First-principles data

With r²SCAN, we obtain for Sn5IrSr (space group P4/mmm) a formation energy of -0.3 eV/atom.

With r2SCAN+rVV10, we obtain for Ag2PSe5 (space group P1) a reflectance (450 nm) of 36 %, a reflectance (550 nm) of 33 %, a reflectance (633 nm) of 28 % and a reflectance (650 nm) of 28 %.

Calculations on Pd2CuSn (space group P4/mmm) with PBEsol yield a resistivity at 300 K of 10 μΩ cm.

With r²SCAN, we obtain for NiLa3Si3 (space group Imm2) an electrons per atom (filled shells, La 5d) of 2.2, a band centre from the Fermi level (filled shells, La 5d) of -2.05 eV, an electrons per atom (filled shells, La 4f) of 0.2, a band centre from the Fermi level (filled shells, La 4f) of -1.51 eV, an electrons per atom (filled shells, Ni 3d) of 8.9 and a band centre from the Fermi level (filled shells, Ni 3d) of -1.91 eV.

Calculations on Sn5S2Te3 (space group Cm) with HSE06 yield a volume of 30 Å³/atom.

Calculations on CoNi8Cu2 (space group C2/m) with r²SCAN yield a magnetic moment of 0.7 μB/atom.

With r²SCAN, we obtain for Ti5Si (space group R32) a magnetic moment of 0.0 μB/atom.

With HSE06+SOC, we obtain for GaAs0.6875Sb0.3125/Al0.1875Ga0.8125As on GaAs0.6875Sb0.3125(001) an electron barrier from the first layer into the second of 0.042 eV, a hole barrier from the first layer into the second of 0.319 eV, a calculated first layer's gap of 0.819 eV and a calculated second layer's gap of 1.180 eV.